With r²SCAN, we obtain for ZnNa4PCl3 (space group P63/mmc, no. 194) a formation energy of -1.58 eV per atom.